First-principles data

Compound & Method & Valence band discontinuity ΔEv (positive if higher in MgPdF6) [eV] & Conduction band discontinuity ΔEc (positive if higher in MgPdF6) [eV] \\
\hline
R-3 MgPdF6(0001) on P3121 AlAsO4(0001) & r2SCAN+rVV10 with HSE06 band edges & -2.10 & -4.10 \\